Cu2Zn (space group Cmcm, no. 63) by PET-MAD-S 1.6 (machine-learned potential) -> conventional cell volume 145.5 Å³, number of atoms in the cell 12
BaTa2O6 (space group C2/m, no. 12) by r²SCAN -> volume of the unit cell (18 atoms) 282.1 Å³
gamma-ZrH (space group P42/mmc, no. 131) by PET-MAD-S 1.6 (machine-learned potential) -> unit cell volume (4 atoms) 52.63 Å³, volume per atom 13.16 Å³
SrPt2Ge2 (space group I4/mmm, no. 139) by r²SCAN -> volume of the conventional unit cell 200.9 Å³, number of atoms in the cell 10
W5Ir4Ni (space group P4/mmm) by SevenNet-l3i5 (machine-learned potential) -> unit-cell volume 148.3 Å³, number of atoms in the cell 10
ZrTaCoSi2 (space group I-4m2, no. 119) by GGA-PBEsol -> cell volume V (Z = 2) 155.2 Å³
Cs2MgGeSe4 (space group I-42m, no. 121) by r2SCAN+rVV10 -> unit cell volume 501.3 Å³, number of atoms in the cell 16
Sc2Tc2C3 (space group C2/m, no. 12) by r²SCAN -> volume of the conventional unit cell (14 atoms) 176.8 Å³
TiSn3O8 (space group Immm, no. 71) by GGA-PBE -> unit-cell volume (24 atoms) 291.5 Å³
Ti3VAl2C2 (space group P3m1, no. 156) by OFR2 -> unit-cell volume (Z = 1) 105.3 Å³
LaYNb2O8 (space group C2, no. 5) by GGA-PBE -> unit-cell volume 322.9 Å³, number of atoms in the cell 24, volume per atom 13.46 Å³
NbAl3 (space group P4/mmm) by GGA-PBEsol -> unit cell volume 65.51 Å³, number of atoms in the cell 4, volume per atom 16.38 Å³
In5Ga3Te8 (space group C2, no. 5) by GGA-PBEsol -> unit cell volume 939.1 Å³, number of atoms in the cell 32
M'-type YTaO4 by PET-MAD-S 1.6 (machine-learned potential) -> conventional cell volume 147.0 Å³, number of formula units Z 2
CaFe5O9 (space group P21/c) by r2SCAN+U -> volume of the conventional unit cell 634.8 Å³, number of atoms in the cell 60, volume per atom 10.58 Å³
KMgP (space group P4/nmm) by PET-MAD-S 1.6 (machine-learned potential) -> unit cell volume (6 atoms) 149.8 Å³
WAlO4 (space group P-3m1, no. 164) by SOGGA11 -> unit cell volume (12 atoms) 208.7 Å³
Cs6MgGe8 (space group Pnnm, no. 58) by HSE06 -> volume of the unit cell 1206 Å³, number of atoms in the cell 30
CoAlO4 (space group Cmmm, no. 65) by MACE-MPA-0 (machine-learned potential) -> volume of the conventional unit cell 110.1 Å³, number of formula units Z 2
Mg3Rh4Sb (space group R-3m, no. 166) by r²SCAN -> unit cell volume (hexagonal axes) 363.1 Å³, number of atoms in the cell 24, volume per atom 15.13 Å³
CaRhGeSi2 (space group I4mm, no. 107) by PET-OMAD-S (machine-learned potential) -> cell volume V (Z = 2) 174.7 Å³
Zr6OsBi2 (space group P-62m, no. 189) by r²SCAN -> cell volume V 204.3 Å³, number of atoms in the cell 9, volume per atom 22.70 Å³
Pt2Si (space group P-62m) by PW91 -> cell volume (9 atoms) 134.8 Å³, volume per atom 14.98 Å³
Ag2FeSnS4 (space group Fmm2, no. 42) by PET-OMat-S (machine-learned potential) -> conventional cell volume (32 atoms) 739.9 Å³
PbCd3Se4 (space group I-42m) by LDA -> unit cell volume 470.2 Å³, number of atoms in the cell 16
InSbSe2Te (space group P3m1, no. 156) by r2SCAN+D3(BJ) -> unit-cell volume (Z = 1) 140.4 Å³
MgNiAl (space group Imma) by r²SCAN -> cell volume V 175.7 Å³, number of atoms in the cell 12
Y4N2Br3Cl3 (space group Cm, no. 8) by r2SCAN+D3(BJ)-ATM -> cell volume V 580.2 Å³, number of formula units Z 2, volume per atom 24.17 Å³
Pb3ZrTi2O9 (space group Cmmm, no. 65) by GGA-PBEsol -> cell volume V 384.3 Å³, number of atoms in the cell 30
Ta5NbCd4 (space group Cmmm, no. 65) by GGA-PBEsol -> conventional cell volume 374.5 Å³, number of atoms in the cell 20, volume per atom 18.73 Å³
LiAgO2 (space group C2/c) by HSE06 -> unit-cell volume 190.8 Å³, number of formula units Z 4
VSb2 (space group I4/mcm) by r2SCAN+D3(BJ) -> unit cell volume (Z = 4) 235.3 Å³